Calculated properties

crystal; symmetry; case; method; remark; result; measured
InN6Sc5; Pmmm, no. 47; -; HSE06; -; calculated VBM–CBM gap 1.49 eV; -
AgAuLi2S4Ti; I222, no. 23; -; HSE06; -; calculated VBM–CBM gap 2.16 eV; -
BeCdZn2S4; Cm; Cl substituting for S (site 1 of 8), 1 in 16; r²SCAN+rVV10; doubtful: it includes the strain energy of another functional's geometry; substitution energy E_sub 1.22 eV; -
Sn2IF3; Cmcm; (010) surface, ending in half a plane of I over 2 Sn, from the bulk band edges; r²SCAN; -; valence band maximum below the vacuum level 6.05 eV; -
CCaO3; P321, no. 150; -; r²SCAN; -; "ε_inf 2.62; ionic permittivity 5.87; refractive index n 1.62; double refraction 0.168; below-bandgap Fresnel reflectance 0.056; αel 5.15 Å³ per formula unit"; "CCaO3 (R-3c): refractive index 1.6 (powder, chalk), size of the birefringence 0.172 (chalk pigment); CCaO3 (calcite, R-3c): electronic permittivity 2.683 (in the basal plane, extrapolated from visible refractive index, refractive index dispersion)"
InSe(0001) (P63/mmc)/MgWO4(010) interface; -; -; r²SCAN+rVV10 with HSE06 band edges; -; "ΔEv (InSe relative to MgWO4) 2.29 eV; ΔEc (InSe relative to MgWO4) -1.40 eV"; -
Ga2La2Rh; C2/m, no. 12; -; r²SCAN; -; density of states at the Fermi level 0.79 per eV per atom; -
BiLaSrTe; F-43m, no. 216; -; r²SCAN+rVV10; -; E_form -1.61 eV per atom; -
Ba5Nb3TaO15; P-3m1, no. 164; random mixed crystal; HSE06; -; "calculated band-gap energy (incl. SOC) 4.16 eV; calculated Eg^dir 4.21 eV; calculated bandgap bowing coefficient b 0.33 eV; bowing parameter with spin-orbit coupling 0.24 eV"; -
Ge3Ti5; P63/mcm, no. 193; -; r²SCAN; -; "plasma energy ħω_p 2.4 eV; rms Fermi velocity 0.27 ×10⁶ m/s; ħω_ln 22 meV; ħω̄_2 25 meV; λ⟨ω²⟩ 160 meV²; phonon energy at which the cumulative electron-phonon coupling λ(ω) reaches half its total 22 meV"; -
O6SrV2; C2/m, no. 12; -; r²SCAN; -; "conduction-band effective mass along b 5.8 m_0; me* at 22° from the ab-plane normal 18 m_0"; -
F3K2MnO4S; P21/c, no. 14; -; r²SCAN+U; -; "K 3p electron count per atom (filled states) 6.0; DOS-weighted average of E − E_VBM over occupied K 3p states -11.50 eV; Mn 3d electron count per atom (filled states) 4.8; DOS-weighted average of E − E_VBM over occupied Mn 3d states -3.69 eV; S 3p electron count per atom (filled states) 1.2; DOS-weighted average of E − E_VBM over occupied S 3p states -6.54 eV"; -
GaN8Sc6Y; Cmmm, no. 65; -; r²SCAN; -; average electron effective mass 0.28 m_0; -
C6Cr3Nb2VW2; Pm, no. 6; -; HSE06; -; E_form 0.04 eV per atom; -
BaNiAgP; P4/nmm; -; r²SCAN; -; "reflectivity (450 nm) 42 %; reflectivity (550 nm) 45 %; reflectivity (633 nm) 44 %; reflectivity (650 nm) 46 %"; -
AgAu2Ni; P4/mmm, no. 123; -; r²SCAN; -; density of states at the Fermi level with spin-orbit coupling 0.27 per eV per atom; -